Simulation summary

CsRbC2O2 (space group Cmcm, No. 63) / vdW-DF-C09 (remark: doubtful: it includes the strain energy of another functional's geometry) / excess enthalpy over a mechanical mixture of I4/mmm CsCO and I4/mmm RbCO: 6.851 meV atom⁻¹